* CsAg [Pm-3m]: r2SCAN unit cell volume 87.22 Å³, number of atoms in the cell 2, volume per atom 43.61 Å³
* YAlO3 [R32]: PBE volume of the unit cell (hexagonal axes) 349.1 Å³, number of atoms in the cell 30, volume per atom 11.64 Å³
* Au2S [Pn-3m]: HSEsol conventional cell volume (6 atoms) 144.2 Å³
* CdHgS2 [R3m]: rev-vdW-DF2 conventional cell volume (hexagonal axes) 289.4 Å³, number of atoms in the cell 12, volume per atom 24.12 Å³
* ScGaSi2O7 [C2]: PBE conventional cell volume 246.7 Å³, number of formula units Z 2
* Ti5Mo4Ni [P4/mmm]: MACE-MPA-0 (machine-learned potential) volume of the unit cell 154.8 Å³, number of atoms in the cell 10, volume per atom 15.48 Å³
* TaVO5 [I4mm]: PBE unit cell volume 243.2 Å³, number of atoms in the cell 14, volume per atom 17.37 Å³
* Ti5AuIn4 [P4/mmm]: PET-MAD-S 1.6 (machine-learned potential) unit cell volume (10 atoms) 185.6 Å³